- LiNbSe3 (lithium niobium selenide) (R3c): MACE-MPA-0 (machine-learned potential) mean atomic volume 22.9 A^3/atom
- KRbI2O6 (Pm): optB86b-vdW mean atomic volume 17.6 A^3/atom